{"compound": "luzonite-type In0.25Ga0.75P", "space_group": "P-43m", "system": "antisite Ga on the In sublattice (Ga_In), in the growth that favours it most", "method": "r²SCAN with HSE06 band edges", "remark": "Its formation energy is below zero at every Fermi level, so either the crystal takes up this defect in bulk, or a competing phase that would limit it isn't listed", "defect formation energy of the 0 charge state for EF at the valence band edge [eV]": -0.18}
{"compound": "ordered Ga0.5Al0.5N", "space_group": "Pmc21", "system": "Mg at the Ga position (Mg_Ga), in the growth that favours it most", "method": "r²SCAN with HSE06 band edges", "remark": "further charges may be stable", "defect formation energy of the 0 charge state for EF at the valence band edge [eV]": 2.04, "defect formation energy of the -1 charge state for EF at the valence band edge [eV]": 2.83}
{"compound": "Ti2O9P2", "space_group": "P-1", "system": "Nd at the Ti position (Nd_Ti), site 2i at 0.28 0.77 0.15, in the growth that favours it most", "method": "r²SCAN with HSE06 band edges", "remark": "further charges may be stable", "defect formation energy of the +1 charge state for EF at the valence band edge [eV]": 3.59, "defect formation energy of the 0 charge state for EF at the valence band edge [eV]": 3.45, "defect formation energy of the -1 charge state for EF at the valence band edge [eV]": 5.00}
{"compound": "Ga2ZnGeN4", "space_group": "I-42m", "system": "missing Zn atom (V_Zn), in equilibrium with the phases into which the crystal would decompose", "method": "r²SCAN with HSE06 band edges", "defect formation energy of the +4 charge state for EF at the valence band edge [eV]": 5.28, "defect formation energy of the +2 charge state for EF at the valence band edge [eV]": 5.57, "defect formation energy of the -1 charge state for EF at the valence band edge [eV]": 6.53, "defect formation energy of the -2 charge state for EF at the valence band edge [eV]": 8.08}
{"compound": "In2ZnTeSe3", "space_group": "P1", "system": "missing In atom (V_In), site 1a at 0.49 0.52 0.0, in the growth that favours it most", "method": "r²SCAN+rVV10 with HSE06 band edges", "remark": "further charges may be stable", "defect formation energy of the +3 charge state for EF at the valence band edge [eV]": 2.37, "defect formation energy of the +2 charge state for EF at the valence band edge [eV]": 2.18, "defect formation energy of the +1 charge state for EF at the valence band edge [eV]": 2.34, "defect formation energy of the 0 charge state for EF at the valence band edge [eV]": 2.88, "defect formation energy of the -1 charge state for EF at the valence band edge [eV]": 3.39, "defect formation energy of the -2 charge state for EF at the valence band edge [eV]": 4.22}
{"compound": "SnCdCu2Te3S", "space_group": "Cm", "system": "missing S atom (V_S), in the growth that favours it most", "method": "r²SCAN+rVV10 with HSE06 band edges", "remark": "further charges may be stable", "defect formation energy of the 0 charge state for EF at the valence band edge [eV]": 1.39}
{"compound": "GaMg2AgS4", "space_group": "I-42m", "system": "Sr at the Ag position (Sr_Ag), in the growth that favours it most", "method": "r²SCAN with HSE06 band edges", "defect formation energy of the +1 charge state for EF at the valence band edge [eV]": -0.08, "defect formation energy of the 0 charge state for EF at the valence band edge [eV]": 3.12, "defect formation energy of the -1 charge state for EF at the valence band edge [eV]": 6.51}
{"compound": "BaAsSe3", "space_group": "P21/c", "system": "Cl at the Se position (Cl_Se), site 4e at 0.13 0.19 0.95, in the growth that favours it most", "method": "r²SCAN+rVV10 with HSE06 band edges", "defect formation energy of the +1 charge state for EF at the valence band edge [eV]": 0.26, "defect formation energy of the 0 charge state for EF at the valence band edge [eV]": 1.30, "defect formation energy of the -1 charge state for EF at the valence band edge [eV]": 2.44}
{"compound": "M'-yttrium tantalate", "space_group": "P2/c", "system": "F at the O position (F_O), site 4g at 0.25 0.08 0.6, in the growth that favours it most", "method": "r²SCAN with HSE06 band edges", "remark": "further charges may be stable", "defect formation energy of the +1 charge state for EF at the valence band edge [eV]": -3.56, "defect formation energy of the 0 charge state for EF at the valence band edge [eV]": 0.89}
{"compound": "ordered ZnSiSb0.5As1.5", "space_group": "C2", "system": "Al at the Zn position (Al_Zn), in the growth that favours it most", "method": "r²SCAN with HSE06 band edges", "defect formation energy of the +1 charge state for EF at the valence band edge [eV]": 0.01, "defect formation energy of the 0 charge state for EF at the valence band edge [eV]": 1.38, "defect formation energy of the -1 charge state for EF at the valence band edge [eV]": 2.96}
{"compound": "Ga2InN3", "space_group": "Cmc21", "system": "native N interstitial (N_i), in equilibrium with the phases into which the crystal would decompose", "method": "r²SCAN with HSE06 band edges", "remark": "further charges may be stable", "defect formation energy of the +2 charge state for EF at the valence band edge [eV]": 2.02, "defect formation energy of the +1 charge state for EF at the valence band edge [eV]": 2.45, "defect formation energy of the 0 charge state for EF at the valence band edge [eV]": 4.17, "defect formation energy of the -1 charge state for EF at the valence band edge [eV]": 6.70}
{"compound": "tin disulfide", "space_group": "Fd-3m", "system": "missing S atom (V_S), in the growth that favours it most", "method": "r²SCAN with HSE06 band edges", "defect formation energy of the +2 charge state for EF at the valence band edge [eV]": -1.58, "defect formation energy of the 0 charge state for EF at the valence band edge [eV]": 1.56}
{"compound": "Ca8SrAs6", "space_group": "R-3", "system": "Se at the As position (Se_As), in the growth that favours it most", "method": "r²SCAN+rVV10 with HSE06 band edges", "remark": "further charges may be stable", "defect formation energy of the +1 charge state for EF at the valence band edge [eV]": -0.75, "defect formation energy of the 0 charge state for EF at the valence band edge [eV]": 1.24}
{"compound": "sodium thioarsenite", "space_group": "P213", "system": "native Na interstitial (Na_i), in the growth that favours it most", "method": "r²SCAN with HSE06 band edges", "remark": "further charges may be stable", "defect formation energy of the +1 charge state for EF at the valence band edge [eV]": -0.19, "defect formation energy of the 0 charge state for EF at the valence band edge [eV]": 1.99}
{"compound": "ZnAgPS4", "space_group": "Pna21", "system": "F at the S position (F_S), site 4a at 0.17 0.95 0.85, in the growth that favours it most", "method": "r²SCAN with HSE06 band edges", "defect formation energy of the +1 charge state for EF at the valence band edge [eV]": -0.24, "defect formation energy of the 0 charge state for EF at the valence band edge [eV]": 1.93, "defect formation energy of the -1 charge state for EF at the valence band edge [eV]": 3.50}
{"compound": "rock-salt aluminum nitride", "system": "antisite N on the Al sublattice (N_Al), in the growth that favours it most", "method": "r²SCAN with HSE06 band edges", "defect formation energy of the -4 charge state for EF at the valence band edge [eV]": 19.95}
{"compound": "TiAl2MgO6", "space_group": "R3", "system": "missing Mg atom (V_Mg), in the growth that favours it most", "method": "r²SCAN with HSE06 band edges", "defect formation energy of the +2 charge state for EF at the valence band edge [eV]": 2.13, "defect formation energy of the -1 charge state for EF at the valence band edge [eV]": 5.13, "defect formation energy of the -2 charge state for EF at the valence band edge [eV]": 7.07}
{"compound": "CdAg2SiTe2Se2", "space_group": "C2", "system": "missing Si atom (V_Si), in the growth that favours it most", "method": "r²SCAN+rVV10 with HSE06 band edges", "defect formation energy of the +2 charge state for EF at the valence band edge [eV]": 1.37, "defect formation energy of the +1 charge state for EF at the valence band edge [eV]": 2.23, "defect formation energy of the 0 charge state for EF at the valence band edge [eV]": 2.07, "defect formation energy of the -2 charge state for EF at the valence band edge [eV]": 3.94, "defect formation energy of the -3 charge state for EF at the valence band edge [eV]": 5.29}
{"compound": "Ba2TeSe2", "space_group": "I4/mmm", "system": "O at the Se position (O_Se), in the growth that favours it most", "method": "r²SCAN+rVV10 with HSE06 band edges", "remark": "further charges may be stable", "defect formation energy of the +2 charge state for EF at the valence band edge [eV]": 1.95, "defect formation energy of the +1 charge state for EF at the valence band edge [eV]": 1.24, "defect formation energy of the 0 charge state for EF at the valence band edge [eV]": 1.25}
{"compound": "Mg2Ga2SeS4", "space_group": "P-3m1", "system": "F on Se's site, in the growth that favours it most", "method": "r²SCAN+rVV10 with HSE06 band edges", "defect formation energy of the +1 charge state for EF at the valence band edge [eV]": -0.16, "defect formation energy of the 0 charge state for EF at the valence band edge [eV]": 1.14}
{"compound": "Be2BaSi2O7", "space_group": "Pmn21", "system": "K at the Ba position (K_Ba), in the growth that favours it most", "method": "r²SCAN with HSE06 band edges", "remark": "further charges may be stable", "defect formation energy of the 0 charge state for EF at the valence band edge [eV]": 1.47, "defect formation energy of the -1 charge state for EF at the valence band edge [eV]": 3.10}
{"compound": "Na2B12I12", "space_group": "P-1", "system": "missing I atom (V_I), site 2i at 0.33 0.49 0.24, in equilibrium with the phases into which the crystal would decompose", "method": "r²SCAN+rVV10 with HSE06 band edges", "defect formation energy of the +1 charge state for EF at the valence band edge [eV]": 1.46, "defect formation energy of the 0 charge state for EF at the valence band edge [eV]": 1.80, "defect formation energy of the -1 charge state for EF at the valence band edge [eV]": 4.49}
{"compound": "germanium", "system": "substitutional B (B_Ge), in the growth that favours it most", "method": "r²SCAN with HSE06 band edges", "defect formation energy of the 0 charge state for EF at the valence band edge [eV]": 1.06, "defect formation energy of the -1 charge state for EF at the valence band edge [eV]": 1.07}
{"compound": "Sr2VN3", "space_group": "C2/c", "system": "interstitial N, in the growth that favours it most", "method": "r²SCAN with HSE06 band edges", "remark": "further charges may be stable", "defect formation energy of the +3 charge state for EF at the valence band edge [eV]": 0.74, "defect formation energy of the +1 charge state for EF at the valence band edge [eV]": 1.10, "defect formation energy of the 0 charge state for EF at the valence band edge [eV]": 2.01, "defect formation energy of the -1 charge state for EF at the valence band edge [eV]": 3.98}